Simulation summary

Crystal	Space group	Theory	Remark	Ratio of maximum to minimum directional lattice thermal conductivity at 300 K from the Boltzmann transport equation with r2SCAN+U	Lattice thermal conductivity along the least conductive direction at 300 K (BTE, r2SCAN+U) [W/m-K]	Average κ_lat (r2SCAN+U, 300 K) [W/m-K]
O4WZr	I4_1/amd	Boltzmann equation in r²SCAN+U	without scattering by spins	1.02	14.37	14.48
Ag2MnNiO4	P2/m	Boltzmann equation in r²SCAN+U	without scattering by spins	1.66	16.41	22.8